Computed values

With r²SCAN, harmonic, we obtain for ScHf₂Sn (Cmcm) (element: Sc) a lowest optical phonon frequency ω_opt(Γ) in r2SCAN (< 0 if imaginary) of 71 cm-1, a max. phonon frequency at q = 0 (r2SCAN, without NAC) of 201 cm-1, a lowest cell-doubling phonon frequency (r2SCAN, negative if imaginary) of 27 cm-1, a largest imaginary phonon frequency (r2SCAN, given as negative, 0 if none) of 0 cm-1, a r²SCAN maximum phonon frequency ω_max of 207 cm-1 and a ⟨ωph⟩ (r2SCAN) of 131 cm-1.
With r²SCAN, harmonic, we obtain for tetragonal NiZn a lowest optical phonon frequency ω_opt(Γ) in r2SCAN (< 0 if imaginary) of 226 cm-1, a max. phonon frequency at q = 0 (r2SCAN, without NAC) of 264 cm-1, a lowest cell-doubling phonon frequency (r2SCAN, negative if imaginary) of 63 cm-1, a largest imaginary phonon frequency (r2SCAN, given as negative, 0 if none) of 0 cm-1, a r²SCAN maximum phonon frequency ω_max of 278 cm-1 and a ⟨ωph⟩ (r2SCAN) of 183 cm-1.